{"formula": "Ni4RuAl5", "sg": "P4/mmm", "xc": "r2SCAN", "shortest Ni–Al bond length [angstrom]": 2.49, "shortest Ru–Al bond length [angstrom]": 2.53}
{"formula": "BaMnSe2", "sg": "P21/c", "xc": "r2SCAN+rVV10", "shortest Mn–Se bond length [angstrom]": 2.49, "shortest Ba–Se bond length [angstrom]": 3.20}